DFT results

compound  symmetry  system  theory  remark  result
NiSi  Pmmn  -  rev-vdW-DF2  -  lowest optical phonon frequency at Γ (imaginary shown as negative) 178.7 cm⁻¹
Al2 As2 In1 Sb1  No. 156  -  PBEsol+D3(BJ)  -  lowest optical phonon frequency at Γ (imaginary shown as negative) 38.42 cm⁻¹
thallium(I) telluride (Tl2Te)  No. 12  in the In2Te lattice  DFT (r2SCAN)  -  lowest optical phonon frequency at Γ (imaginary shown as negative) 12.16 cm⁻¹
B2 Ba1 Rh3  No. 191  -1% biaxial strain parallel to (0001)  hybrid DFT (HSE06)  -  lowest optical phonon frequency at Γ (imaginary shown as negative) 89.26 cm⁻¹
Pd1 Rb2 Se2  No. 71  -  DFT (r2SCAN)  -  lowest optical phonon frequency at Γ (imaginary shown as negative) 53.70 cm⁻¹; average electronic part of the relative permittivity 5.666; static refractive index n(0) averaged over directions 2.380
A-type lanthanum oxide  -  uniaxial strain ε = +1% along [1-100]  DFT-PBEsol  -  lowest optical phonon frequency at Γ (imaginary shown as negative) 103.5 cm⁻¹; lattice thermal conductivity at 300 K, averaged over x, y and z 3.723 W/m·K; κ_L (⊥ c, 300 K) 3.814 W/m·K; c-axis lattice thermal conductivity at 300 K 3.541 W/m·K; mean phonon thermal conductivity κ_ph at 300 K, excluding phonon-isotope scattering 3.724 W/m·K
Al6 As4 Ga1 N3  No. 160  -  PET-MAD-S 1.6 (machine-learned potential)  -  lowest optical phonon frequency at Γ (imaginary shown as negative) 46.23 cm⁻¹
Ge1 O4 Ti1  No. 31  -  DFT (r2SCAN)  -  lowest optical phonon frequency at Γ (imaginary shown as negative) 108.2 cm⁻¹
VMoS4  Amm2  -  rVV10  -  lowest optical phonon frequency at Γ (imaginary shown as negative) 161.2 cm⁻¹
Cd1 Cs1 Li1 O2  No. 12  -  DFT (r2SCAN)  -  lowest optical phonon frequency at Γ (imaginary shown as negative) 28.67 cm⁻¹
silver aluminate (AgAlO2)  No. 122  -  DFT (LDA)  -  lowest optical phonon frequency at Γ (imaginary shown as negative) 51.43 cm⁻¹
Se3 Te1 W2  No. 156  +1.5% biaxial strain parallel to (0001)  optB88-vdW  -  lowest optical phonon frequency at Γ (imaginary shown as negative) 17.75 cm⁻¹
Ta2CuPdAl2  C2/m  -  HSE03  -  lowest optical phonon frequency at Γ (imaginary shown as negative) 78.21 cm⁻¹
Cd2 S3 Sr1  No. 71  -  DFT-PBEsol  -  lowest optical phonon frequency at Γ (imaginary shown as negative) -30.97 cm⁻¹
NaTl2AlF6  Fm-3m  -  BLYP  -  lowest optical phonon frequency at Γ (imaginary shown as negative) 55.06 cm⁻¹
Cd5 S1 Se4  No. 119  -  DFT (r2SCAN)  -  lowest optical phonon frequency at Γ (imaginary shown as negative) 34.87 cm⁻¹; lattice thermal conductivity at 300 K, averaged over x, y and z 7.019 W/m·K; κ_L (⊥ c, 300 K) 7.432 W/m·K; mean phonon thermal conductivity κ_ph at 300 K, excluding phonon-isotope scattering 7.193 W/m·K
Ba2 Mg1 O3  No. 164  -  rigid-ion Morse (force field)  -  lowest optical phonon frequency at Γ (imaginary shown as negative) -60.49 cm⁻¹
In2Te5  I4/m  -4.5% biaxial strain in the (001) plane, other dimensions held  PET-OMAD-S (machine-learned potential)  -  lowest optical phonon frequency at Γ (imaginary shown as negative) 34.29 cm⁻¹
Hg2 S5 Zn3  No. 160  uniaxial strain ε = -1% along [11-20]  DFT-PBEsol  -  lowest optical phonon frequency at Γ (imaginary shown as negative) 22.79 cm⁻¹
Ge2STe  R3m  +1.5% biaxial strain in the (0001) plane, other dimensions held  MACE-MPA-0 (machine-learned potential)  -  lowest optical phonon frequency at Γ (imaginary shown as negative) 55.85 cm⁻¹
urea (CH4N2O)  -  -  DFT (LDA)  -  lowest optical phonon frequency at Γ (imaginary shown as negative) 67.08 cm⁻¹
Nb1 O7 Sc2 V1  No. 8  -  DFT-PBEsol  -  lowest optical phonon frequency at Γ (imaginary shown as negative) 88.45 cm⁻¹
Cd1 Pb2 Sn1 Te4  No. 99  -  DFT (r2SCAN)  -  lowest optical phonon frequency at Γ (imaginary shown as negative) -42.47 cm⁻¹
Ga1 Sn1 Ti4  No. 187  -  DFT-PBEsol  -  lowest optical phonon frequency at Γ (imaginary shown as negative) 76.49 cm⁻¹
Al1 As1 In1 P1  No. 156  at 1 GPa  DFT (r2SCAN)  -  lowest optical phonon frequency at Γ (imaginary shown as negative) 63.52 cm⁻¹; lattice thermal conductivity at 300 K, averaged over x, y and z 37.48 W/m·K; κ_L (⊥ c, 300 K) 39.76 W/m·K; c-axis lattice thermal conductivity at 300 K 32.92 W/m·K; mean phonon thermal conductivity κ_ph at 300 K, excluding phonon-isotope scattering 37.57 W/m·K
Ge5 Sn1  No. 156  at 4.5 GPa  DFT (LDA)  -  lowest optical phonon frequency at Γ (imaginary shown as negative) 45.17 cm⁻¹
Au1 F6 Mg1 Na1  No. 149  -  hybrid DFT (HSE06)  doubtful: the cells may be in different spin or electronic states, so their differences needn't come from the stated change  lowest optical phonon frequency at Γ (imaginary shown as negative) -2241 cm⁻¹
As1 Nb4 P3  No. 5  (001) in-plane biaxial strain of +1.5%, no out-of-plane cell relaxation  DFT-PBEsol  -  lowest optical phonon frequency at Γ (imaginary shown as negative) 143.3 cm⁻¹
Nb1 Sc2 Si2  No. 127  -  hybrid DFT (HSE06)  -  lowest optical phonon frequency at Γ (imaginary shown as negative) 148.3 cm⁻¹
KAgO2  C2/c  -  DFT-PBEsol  -  lowest optical phonon frequency at Γ (imaginary shown as negative) 95.05 cm⁻¹; average electronic part of the relative permittivity 3.842; static refractive index n(0) averaged over directions 1.960
Cu3Au-type Pt3In  -  uniaxial strain ε = +1.5% along [111]  PET-OMAD-S (machine-learned potential)  -  lowest optical phonon frequency at Γ (imaginary shown as negative) 102.6 cm⁻¹
As1 N1 Y2  No. 123  at 10 GPa  MACE-MPA-0 (machine-learned potential)  -  lowest optical phonon frequency at Γ (imaginary shown as negative) -196.1 cm⁻¹